Calculated properties

V3Ga2N (P4132), P substituting for N, 1 in 4
functional: DFT (LDA)
N(E) within ~0.4 eV of EF: 0.687 states/eV per atom

Rb2KYCl6 (P21/c)
functional: r²SCAN+rVV10
per-atom electron population of the occupied Rb(4p) states: 6.0
normalized first moment of the occupied Rb 4p projected density of states about the VBM: -8.13 eV
per-atom electron population of the occupied K(3p) states: 6.0
normalized first moment of the occupied K 3p projected density of states about the VBM: -10.73 eV
per-atom electron population of the occupied Y(4d) states: 1.6
per-atom electron population of the occupied Cl(3p) states: 5.6

Na14Mg2O9 (P-3)
functional: DFT (r2SCAN)
average Bader charge of Na: 0.83 e
average Bader charge of Mg: 1.70 e
average Bader charge of O: -1.66 e

RuPtGaAl (Pmmm)
functional: DFT (r2SCAN)
volume-normalized absorption cross section of a small nanosphere in water (400–700 nm): 14 μm²/μm³
volume-normalized absorption cross section of a small nanosphere in water (700–1350 nm): 6.5 μm²/μm³

Ag2USb2S6 (C2/m)
functional: r²SCAN shifted to the HSE06 gap
computed excess of the optical onset over the energy gap: 0.25 eV
direct optical absorption onset E_onset at 10 μm⁻¹: 2.20 eV
α_dir(589 nm): 1.7 per μm
η_max of an ideal 0.5 μm thick solar cell (direct transitions only): 20.9 %

PdAlSi (F-43m)
functional: DFT (r2SCAN)
shear elastic modulus: 33.6 GPa
modulus of elasticity: 93.3 GPa
Poisson's ratio: 0.39
mass density: 5.53 g/cm^3
bulk modulus −V(∂P/∂V): 141 GPa
universal anisotropic index: 0.66

C14H10N2O (P2_1)
functional: r²SCAN+rVV10
per-atom electron population of the occupied C(2p) states: 2.7
normalized first moment of the occupied C 2p projected density of states about the VBM: -5.10 eV
per-atom electron population of the occupied H(1s) states: 0.7
normalized first moment of the occupied H 1s projected density of states about the VBM: -6.17 eV
per-atom electron population of the occupied O(2p) states: 4.6
normalized first moment of the occupied O 2p projected density of states about the VBM: -4.86 eV

orthorhombic MgTi2O5(001)/cubic BaSnO3(110) heterointerface
functional: r²SCAN+rVV10 with HSE06 band edges
VBO (MgTi2O5 − BaSnO3): -0.0594 eV
CBO (MgTi2O5 − BaSnO3): 1.81 eV

ScCoB4 (Pbam)
functional: the RPA on the bulk modulus (on r²SCAN's orbitals)
bulk modulus K calculated within the RPA: 222 GPa

Ba(NH2)2 (I41/amd)
functional: DFT (r2SCAN)
N quadrupolar coupling magnitude: 3.84 MHz
highest NQR transition frequency for N: 3.63 MHz
Vzz at the H nucleus: 3.78 ×10²¹ V/m²
ηQ(H): 0.09
H quadrupolar coupling magnitude: 0.261 MHz
highest NQR transition frequency for H: 0.202 MHz

TbIrGe2 (Immm)
functional: DFT (r2SCAN)
g(EF): 0.29 per eV per atom

AgC2O2 (P2_1/c)
functional: r²SCAN+rVV10 shifted to the HSE06 gap
direct optical absorption onset E_onset at 1 μm⁻¹: 3.28 eV
computed excess of the optical onset over the energy gap: 0.50 eV
direct optical absorption onset E_onset at 10 μm⁻¹: 3.91 eV
α_dir(589 nm): 0.00 per μm
η_max of an ideal 0.5 μm thick solar cell (direct transitions only): 2.3 %

Ba4PbTeBr2 (P2/m)
functional: r²SCAN+rVV10
volume-normalized absorption cross section of a small nanosphere in water (400–700 nm): 13 μm²/μm³
volume-normalized absorption cross section of a small nanosphere in water (700–1350 nm): 7.0 μm²/μm³

Au2CuPd2Sn (R3m), in the unit cell of Au2CuIn2Sn
functional: hybrid DFT (HSE06)
computed bandgap energy: 0.00 eV

Y3Co2B2N3 (I4/mmm)
functional: DFT (r2SCAN)
avg. Im ε_inter for λ from 800 to 2500 nm: 15

Mg2Pd8Se (Immm)
functional: DFT (r2SCAN)
V/N: 15.8 Å3/atom

CsRb2PbBr5 (Immm)
functional: r²SCAN+rVV10
heat of formation: -1.66 eV per atom

Pb2Sn2S3Te (P-1), neutral point defect S(Pb), 32 atoms/cell
functional: DFT (r2SCAN)
mean radial displacement of the defect's first coordination shell (positive outward): 0.055 Å
maximum change in position of a host atom: 0.564 Å

C16H18O4 (P2_1/c)
functional: r²SCAN+rVV10
distance to the convex hull: 195 meV per atom
cohesion energy: 4.88 eV per atom
mass density: 1.39 g/cm^3

CrSeS (P6_3mc), calculated at 600 K
functional: r²SCAN+rVV10
lattice thermal conductivity: 14 W m-1 K-1
lattice contribution to thermal conductivity in the isotopically pure limit: 15 W m-1 K-1
lattice thermal conductivity of a polycrystal with 100 nm grains: 9.0 W m-1 K-1
phononic thermal diffusivity: 6.6 mm²/s
CV/V: 2.16 MJ/(m³ K)
heat-capacity-weighted phonon–phonon linewidth in per cent of frequency: 1.1

HgCdTe2 (Pmn21), Hg on Cd's site, in the growth that favours it most
functional: r²SCAN+rVV10 with HSE06 band edges
defect formation enthalpy with the Fermi energy at midgap: 0.01 eV

MnFe2F8 (I-42m), (101)-oriented surface, 4.3 Å thick film
functional: hybrid DFT (HSE06)
remark: not the ground state
max. atomic spin moment ms: 4.383 μ_B

Cu2Th3S7 (P6_3)
functional: DFT (r2SCAN)
mass density: 6.90 g/cm^3
energy above the lowest-energy combination of other phases: -30 meV per atom
cohesion energy: 5.68 eV per atom

Zr4Sn2CN (Pmma), (011) surface
functional: DFT (r2SCAN)
work function φ: 3.52 eV